Computed values

formula & space group & method & result \\
\hline
PbMgLa2O5 & Immm & PBEsol+D3 & V/N 14.9 Å3/atom \\
MgGa$_2$Se$_2$S$_2$ & R-3m, no. 166 & r2SCAN+rVV10 & formation energy relative to the convex hull 0.0 meV per atom; cohesive energy 3.82 eV atom⁻¹; density 4.07 g cm⁻³ \\
Li$_2$BiSbO$_4$ & P2/m, no. 10 & DFT-PBEsol & shear sound speed (polycrystalline) 1.677 km/s; θ$_D$ from the mean sound velocity 240.7 K \\
IrPdIn$_2$ & P4/mmm, no. 123 & DFT-r2SCAN & principal EFG component V$_{zz}$ at the Pd site 3.45 ×10²¹ V/m²; quadrupole asymmetry parameter for palladium 0.00; magnitude of C$_Q$(Pd) 55.0 MHz; highest ν$_{NQR}$(Pd) 16.5 MHz; principal EFG component V$_{zz}$ at the In site -3.31 ×10²¹ V/m²; quadrupole asymmetry parameter for indium 0.00 \\